Formula	Symmetry	Functional	Spectral reflectance R(λ) at 450 nm [%]	Spectral reflectance R(λ) at 550 nm [%]	Spectral reflectance R(λ) at 633 nm [%]	Spectral reflectance R(λ) at 650 nm [%]
Sc₃SiC	P4/mbm	r²SCAN	40	44	45	44
ZnCuYLa	P4mm	r²SCAN	57	50	51	52
Mo₅V₆Ta	Cmmm	r²SCAN	56	60	59	60
AuAgCaSr	F4̄3m	r²SCAN	54	42	37	38
Hf6P2S	C2/m	r²SCAN	47	50	52	53
CoLa₃Sr	Cmmm	r²SCAN	56	57	55	55
BiIn₂	Fmmm	r2SCAN+rVV10	85	82	80	80
AuSb	Fm3̄m	r²SCAN	82	73	79	80
In₃Ca₄Ge	P4/mmm	r²SCAN	50	62	69	70
MgNd₂Ge₂	P4/mbm	r²SCAN	48	48	47	47
La3Zn2In3	Immm	r²SCAN	57	62	63	62
GaPt	P6₃/mmc	r²SCAN	51	52	56	55
Bi₂PbCs₃	Ibam	r2SCAN+rVV10	39	36	34	33
Au₄Pd₃Sc	Immm	r²SCAN	59	58	53	53
SnAlAg₄	P4/mmm	r²SCAN	72	75	74	75
Mn₂Hf₃Mg	P4/mmm	r²SCAN	52	54	55	55
GaPd₆Ge	P4/mmm	r²SCAN	64	68	65	65
ZnZr₂As	Amm2	r²SCAN	43	41	48	49
Nb4Zn	Fmmm	r²SCAN	53	59	63	63
Mn2CoInC	P4/mmm	r²SCAN	41	38	44	46
LaPdPt	Imma	r²SCAN	51	50	57	57
AlAu₂Ag₆	C2/m	r²SCAN	71	74	78	79
In₃Ir₂La₃	C2/m	r²SCAN	46	51	53	54
Ag₇Pd₅Sr	Imm2	r²SCAN	49	54	58	58